Simulation summary

Within PBEsol+DMFT, the (111) face of Co (space group Fm-3m, #225) (d_slab = 4.0 Å) is found to have an electronic heat capacity coefficient γ of 18.93 mJ/(mol K²).